According to HSE06 hybrid DFT, Sc2AgGa2 (P4/mbm, no. 127) has a volume of the unit cell of 191.0 Å³, a number of atoms in the cell of 10 and a volume per atom of 19.10 Å³.
According to r2SCAN meta-GGA, Cd4SeTeS2 (Amm2, no. 38) has a unit cell volume of 457.5 Å³ and a number of atoms in the cell of 16.
At the r2SCAN meta-GGA level, Mg8PdSn2 (Immm, no. 71) shows a cell volume (Z = 2) of 474.8 Å³ and a volume per atom of 21.58 Å³.
According to r2SCAN+rVV10, Sn4Bi2P (R-3m, no. 166) has a unit cell volume (hexagonal axes, 21 atoms) of 592.6 Å³ and a volume per atom of 28.22 Å³.
At the r2SCAN meta-GGA level, Ba4SrLa3Zn3TaO15 (P63mc, no. 186) shows a unit cell volume (Z = 2) of 845.6 Å³.
According to r2SCAN meta-GGA, Ta9O21(AsO4) (I-4, no. 82) has a cell volume of 943.6 Å³ and a number of atoms in the cell of 70.
At the PET-MAD-S 1.6+D3(BJ) (machine-learned potential) level, CuVF6 (R-3) shows a volume of the conventional unit cell (hexagonal axes) of 277.6 Å³ and a number of atoms in the cell of 24.
At the r2SCAN meta-GGA level, Ga3Te4 (C2/m, no. 12) shows a unit cell volume (Z = 2) of 413.6 Å³.
According to SevenNet-0 (machine-learned potential), GeSi5C6 (P3m1, no. 156) has a cell volume of 129.4 Å³ and a number of formula units Z of 1.
According to r2SCAN meta-GGA, Pd2HgIn (Fm-3m, no. 225) has a conventional cell volume (Z = 4) of 278.7 Å³ and a volume per atom of 17.42 Å³.
At the DFT (PBEsol) level, Al8As7Bi (Pmm2, no. 25) shows a conventional cell volume of 382.4 Å³, a number of atoms in the cell of 16 and a volume per atom of 23.90 Å³.
According to r2SCAN meta-GGA, Mg2Pd5HgPb2 (R3m) has a conventional cell volume (hexagonal axes) of 532.8 Å³ and a number of formula units Z of 3.
According to r2SCAN meta-GGA, LaNi4Ge2 (I4/mcm, no. 140) has a volume of the conventional unit cell (Z = 4) of 409.9 Å³.
At the r2SCAN meta-GGA level, SrIrGe3 (I4mm, no. 107) shows a volume of the conventional unit cell of 202.7 Å³, a number of formula units Z of 2 and a volume per atom of 20.27 Å³.
According to DFT-LDA, LiCa4Ga3N6 (Im-3m, no. 229) has a volume of the conventional unit cell (28 atoms) of 420.4 Å³.
At the r2SCAN+U+rVV10 level, MnS2O6F2 (P-3, no. 147) shows a cell volume V (Z = 1) of 150.8 Å³.
According to SevenNet-0 (machine-learned potential), SnSiGe2 (Imm2, no. 44) has a unit cell volume of 410.4 Å³ and a number of formula units Z of 4.
At the PBEsol+D3(BJ) level, AgMg3Zn2 (Amm2) shows a cell volume of 197.3 Å³, a number of atoms in the cell of 12 and a volume per atom of 16.44 Å³.
According to revPBE+D3(BJ), corundum-type In2S3 has a volume of the conventional unit cell (hexagonal axes) of 657.8 Å³ and a number of atoms in the cell of 30.
According to DFT (PBE), CuMn2InSe4 (P42/nmc, no. 137) has a conventional cell volume (Z = 2) of 437.1 Å³.
At the r2SCAN meta-GGA level, Mg8Ir (I4/mmm, no. 139) shows a unit cell volume of 358.9 Å³ and a number of formula units Z of 2.
At the DFT (PBE) level, inverse spinel Mg2TiO4 (Imma, no. 74) shows a unit cell volume of 307.6 Å³ and a number of formula units Z of 4.
At the r2SCAN meta-GGA level, β-Nb3Br8 shows a unit cell volume (hexagonal axes, Z = 6) of 1792 Å³.
According to DFT (PBEsol), breithauptite (NiSb) (P63/mmc, no. 194) has a unit-cell volume of 67.34 Å³, a number of atoms in the cell of 4 and a volume per atom of 16.83 Å³.
At the r2SCAN meta-GGA level, CaCo2O4 (Pnma) shows a unit cell volume of 261.8 Å³, a number of formula units Z of 4 and a volume per atom of 9.352 Å³.
According to r2SCAN+rVV10, CsTaAs2 (C2/c, no. 15) has a conventional cell volume (16 atoms) of 573.6 Å³.
According to PET-OMAD-S (machine-learned potential), In2NP (P3m1) has a unit cell volume (4 atoms) of 80.71 Å³ and a volume per atom of 20.18 Å³.
At the DFT-LDA level, Pb8SSe7 (Pmmm, no. 47) shows a cell volume V of 444.8 Å³ and a number of formula units Z of 1.
At the r2SCAN+rVV10 level, Zr2HS3Br3 (P1, no. 1) shows a volume of the unit cell of 231.9 Å³, a number of atoms in the cell of 9 and a volume per atom of 25.77 Å³.
At the r2SCAN+D3(BJ)-ATM level, Sc2TaC2 (C2/c, no. 15) shows a volume of the conventional unit cell of 288.3 Å³ and a number of atoms in the cell of 20.
At the PET-OMAD-S (machine-learned potential) level, Ge2N2O (Cmc21, no. 36) shows a cell volume V (Z = 4) of 276.4 Å³.
According to r2SCAN meta-GGA, Cs2Sn2Br3I3 (Cmmm, no. 65) has a unit cell volume (20 atoms) of 879.3 Å³ and a volume per atom of 43.96 Å³.